Simulation summary

Compound; Symmetry; Functional; Hole effective mass (harmonic mean over directions) [m0]; Voigt–Reuss–Hill shear modulus [GPa]; VRH-averaged elastic modulus E [GPa]; Elastic stiffness constant C11 [GPa]; Elastic stiffness constant C12 [GPa]
Ca₄MgSe₅; #166; PBEsol; 0.417; 34.66; 85.72; 97.01; 30.50